We ran DFT-HSE06 on CuMn3Pt4 (P4/mmm, tetragonal) (remark: not the ground state; doubtful: it relaxed to a cell whose proportions differ from the given one's by over 8%) and found that its volume of the unit cell is 118.9 Å³ and its number of formula units Z is 1. We ran DFT-PBEsol on ordered Ge0.5Sn0.5S0.5Te0.5 (I-4m2, tetragonal) and found that its volume of the unit cell is 400.8 Å³, its number of atoms in the cell is 16 and its volume per atom is 25.05 Å³. We ran DFT-PBE on NiMn (R-3m) and found that its volume of the unit cell (hexagonal axes, Z = 3) is 64.58 Å³. When Sc6Ru3Pd2 (Immm) is calculated with DFT-PBEsol, the volume of the unit cell is 386.4 Å³ and the number of formula units Z is 2.